Simulation summary

compound, space group, theory, calculated least direct gap [eV], calculated band gap with spin-orbit coupling [eV]
Br6InSn2Tl, R3, r²SCAN+rVV10, 3.04, 2.68